Calculated properties

diamond cubic Si [Fd-3m], interstitial H next to interstitial H
functional: HSE
total magnetisation (charge state 0): 0 μ_B